First-principles data

r²SCAN+rVV10 run on amorphous aluminum boron oxynitride (Al0.67B0.33O1.018N0.321) (remark: a learned potential made the glass) finished: vibrational entropy at room temperature = 1.47 k_B per atom, zero-point energy = 106 meV/atom
r2SCAN meta-GGA run on Np3Si2 (P4/mbm, no. 127) finished: ΔE_hull = 0.0 meV/atom, cohesive energy = 5.00 eV per atom, Fermi-level density of states = 0.80 per eV per atom, γ_band = 9.35 mJ/(mol K²), D_calc = 10.63 g/cm³, energy of formation including the spin-orbit interaction = -0.458 eV per atom
r2SCAN meta-GGA run on MgLa4 (R-3m, no. 166) finished: ΔE_hull = 56 meV/atom, cohesive energy = 3.50 eV per atom, Fermi-level density of states = 1.48 per eV per atom, γ_band = 17.45 mJ/(mol K²), D_calc = 5.49 g/cm³
r2SCAN meta-GGA run on GaPtLa4 (P21/m, no. 11) finished: ΔE_hull = 77 meV/atom, cohesive energy = 4.68 eV per atom, Fermi-level density of states = 0.95 per eV per atom, γ_band = 13.44 mJ/(mol K²), D_calc = 7.20 g/cm³, energy of formation including the spin-orbit interaction = -0.632 eV per atom
DFT (PBEsol) run on InSc2N3 (Pmmm, no. 47) finished: lowest ω_opt(Γ) (< 0 if imaginary) = 108.5 1/cm, linear CTE α_avg (300 K) = 8.941 10⁻⁶/K, average Grüneisen parameter at room temperature = 1.908, constant-pressure heat capacity at room temperature = 120.90 J/(mol K), S_298.15 = 114.54 J/(mol K)
r2SCAN meta-GGA run on Li4Yb3Ge2N6 (C2/m) finished: ΔE_hull = 195 meV/atom, cohesive energy = 4.02 eV per atom, Fermi-level density of states = 0.10 per eV per atom, γ_band = 3.5 mJ/(mol K²), D_calc = 7.28 g/cm³, energy of formation including the spin-orbit interaction = -0.750 eV per atom
r²SCAN+U run on inverse spinel nickel manganite (NiMn2O4) (Imma, no. 74) finished: C_V at 50 K = 11.9 J/(mol K), C_V at 100 K = 44.1 J/(mol K), C_V at 200 K = 102.2 J/(mol K), C_V at 298 K = 133.0 J/(mol K), C_V at 600 K = 162.4 J/(mol K), C_V at 1000 K = 170.1 J/(mol K)
r2SCAN meta-GGA run on Pd2Ni2Zr2HfP4 (Pm, no. 6) finished: ΔE_hull = 52 meV/atom, cohesive energy = 5.50 eV per atom, Fermi-level density of states = 0.18 per eV per atom, γ_band = 4.6 mJ/(mol K²), D_calc = 7.83 g/cm³, energy of formation including the spin-orbit interaction = -1.060 eV per atom